Formula & Space group & Functional & Permittivity at 633 nm (ε1) & Permittivity at 633 nm (ε2) \\
\hline
B2 LuCd & - & r²SCAN & -2.1 & 17 \\
NiPt$_{5}$ & P4/mmm & r²SCAN & -20 & 23 \\
La2PdCuGe2 & P-6m2 & r²SCAN & -3.5 & 9.2 \\
Ca$_{6}$Mg$_{5}$Al & Immm & r²SCAN & -6.0 & 12 \\
RhPdSn$_{4}$ & P4/mmm & r²SCAN & -0.46 & 24 \\
La$_{2}$AgAl$_{4}$Ge$_{3}$ & P$\bar{4}$m2 & r²SCAN & -8.1 & 22 \\
Ni$_{7}$InGe$_{2}$ & I4/mmm & r²SCAN & -8.1 & 17 \\
SrNi$_{4}$SbAs$_{2}$ & P4/mmm & r²SCAN & -6.2 & 10 \\
LaPtAu & Pmma & r²SCAN & -0.17 & 14 \\
Mg$_{2}$Cu$_{2}$AgZn$_{5}$ & P4/mbm & r²SCAN & -28 & 18 \\
Ti2Rh3Zn2 & C2/m & r²SCAN & 8.4 & 22 \\
Ti$_{5}$TaRu$_{6}$ & Immm & r²SCAN & 26 & 32 \\